Compound & Space group & Method & Remark & Result \\
\hline
CuVS2 & P-3m1 & MACE-MPA-0 (machine-learned potential) & not the ground state & cell volume 57.93 Å³; number of formula units Z 1 \\
A15 V$_{3}$Ir & - & MS2 & - & cell volume V (Z = 2) 106.6 Å³; volume per atom 13.32 Å³ \\
Gd$_{2}$EuPd$_{9}$As$_{6}$ & C2/m & PBE+U & - & cell volume 668.9 Å³; number of formula units Z 2 \\
Pt$_{5}$Ag$_{4}$ & I4/m & DFT-PBEsol & - & cell volume V (Z = 2) 281.7 Å³; volume per atom 15.65 Å³ \\